Fr2CrI4 (I4/mmm) was studied in r2SCAN+U+rVV10, where its field gradient Vzz (Fr) equals 0.08 ×10²¹ V/m², its field gradient's asymmetry (Fr) equals 0.00, its field gradient Vzz (Cr) equals 2.45 ×10²¹ V/m², its field gradient's asymmetry (Cr) equals 0.00, its quadrupole coupling size (Cr) equals 8.89 MHz and its highest NQR line (Cr) equals 4.45 MHz.
Within r2SCAN+rVV10, C10H14Cu2I2N4Se2 (P21/c) is found to have a field gradient Vzz (I) of 26.6 ×10²¹ V/m², a field gradient's asymmetry (I) of 0.86, a quadrupole coupling size (I) of 443 MHz and a highest NQR line (I) of 120 MHz.
Within r²SCAN, TiPd2Cu (Pmmn) is found to have a field gradient Vzz (Ti) of 2.14 ×10²¹ V/m², a field gradient's asymmetry (Ti) of 0.20, a quadrupole coupling size (Ti) of 12.8 MHz, a highest NQR line (Ti) of 2.73 MHz, a field gradient Vzz (Pd) of -2.95 ×10²¹ V/m² and a field gradient's asymmetry (Pd) of 0.49.
Within r2SCAN+rVV10, KGdSiS4 (P21) is found to have a field gradient Vzz (K) of 0.89 ×10²¹ V/m², a field gradient's asymmetry (K) of 0.36, a quadrupole coupling size (K) of 1.30 MHz, a highest NQR line (K) of 0.666 MHz, a field gradient Vzz (Gd) of -7.78 ×10²¹ V/m² and a field gradient's asymmetry (Gd) of 0.92.
Ti3PtC (Cmcm) was studied in r²SCAN, where its field gradient Vzz (C) equals 0.36 ×10²¹ V/m².
Within r²SCAN, ThCr2Si2-type SrPd2Sb2 (I4/mmm) is found to have a field gradient Vzz (Sr) of -1.02 ×10²¹ V/m², a field gradient's asymmetry (Sr) of 0.00, a quadrupole coupling size (Sr) of 7.52 MHz, a highest NQR line (Sr) of 1.25 MHz, a field gradient Vzz (Pd) of 0.84 ×10²¹ V/m² and a field gradient's asymmetry (Pd) of 0.00.
LaGdCu2O2S2 (P4mm) was studied in r²SCAN, where its field gradient Vzz (La) equals 3.53 ×10²¹ V/m², its field gradient's asymmetry (La) equals 0.00, its quadrupole coupling size (La) equals 17.6 MHz, its highest NQR line (La) equals 3.77 MHz, its field gradient Vzz (Gd) equals 14.8 ×10²¹ V/m² and its field gradient's asymmetry (Gd) equals 0.00.
Pa3Cu2Si4 (C2/m) was studied in r²SCAN, where its field gradient Vzz (Cu) equals -1.62 ×10²¹ V/m², its field gradient's asymmetry (Cu) equals 0.36, its quadrupole coupling size (Cu) equals 8.63 MHz and its highest NQR line (Cu) equals 4.41 MHz.